Formula  Symmetry  System  experiment  Functional  Remark  Result
Nd[B(OH)4](SO4)·2H2O  P21/m, No. 11  -  -  r2SCAN+rVV10  4f levels left out  energy above hull 4 meV/atom; density 3.02 g/cm³
CoSi(110) covered by Ti6Ge5(010)  -  -  -  r2SCAN+rVV10  -  work of separation 2.85 J/m²; shortest distance across 2.24 Å; contact potential -1.12 eV
PdSnS3  C2/m, No. 12  -  -  r2SCAN and r2SCAN+rVV10  -  electronic permittivity 7.45; ionic permittivity 1.52; refractive index 2.73; birefringence 0.675; reflectance below the gap 0.215; electronic polarisability 19.0 Å³ per formula unit
MgTe6O13  R-3  -  -  r2SCAN meta-GGA  -  shear modulus 35.1 GPa; Young's modulus 84.3 GPa; Poisson ratio 0.20; density 5.76 g/cm³; hydrostatic bulk modulus 47.1 GPa; universal anisotropy index 0.62
Na2CuSe2  Cmc21, No. 36  -  -  r2SCAN meta-GGA  -  reflectance (450 nm) 6 %; reflectance (550 nm) 10 %; reflectance (633 nm) 15 %; reflectance (650 nm) 16 %
La3ScGe2  Immm, No. 71  -  -  r2SCAN meta-GGA  -  resistivity times mean free path along worst axis 44.5 ×10⁻¹⁶ Ω m²; spin polarisation of current 27 %
Cs2Au2SeS  Amm2  -  -  r2SCAN+rVV10 shifted to the HSE06 gap  -  refractive index at 589 nm (along a) 2.46; refractive index at 589 nm (along b) 2.03; refractive index at 589 nm (along c) 2.33
KAu(SeO4)2  C2/m, No. 12  -  -  r2SCAN meta-GGA  -  volume 15.0 Å³/atom
HfSnO3  R-3, No. 148  600 K  -  r2SCAN+rVV10  -  lattice thermal conductivity 5.7 W/(m K); isotopically pure lattice thermal conductivity 5.7 W/(m K); lattice thermal conductivity in 100 nm grains 3.2 W/(m K); lattice thermal diffusivity 2.5 mm²/s; isochoric heat capacity 2.29 MJ/(m³ K); heat capacity weighted anharmonic linewidth percent of frequency 4.3
CaRu2AsP  I4mm, No. 107  -  -  r2SCAN meta-GGA  -  field gradient Vzz (Ca) -1.93 ×10²¹ V/m²; field gradient's asymmetry (Ca) 0.00; quadrupole coupling size (Ca) 1.90 MHz; highest NQR line (Ca) 0.408 MHz; field gradient Vzz (Ru) 2.49 ×10²¹ V/m²; field gradient's asymmetry (Ru) 0.89
AlF3  P42/m  -  AlF3 (R-3c): band gap = 11.0 eV (approximate value)  HSE06 hybrid DFT  -  theoretical band gap 9.36 eV
Ag2W2O7  P-1, No. 2  -  -  r2SCAN shifted to the HSE06 gap  -  refractive index at long wavelengths 2.23; electronic permittivity 4.98; refractive index at 589 nm 2.33; birefringence at long wavelengths 0.117; birefringence at 589 nm 0.158; Abbe number 16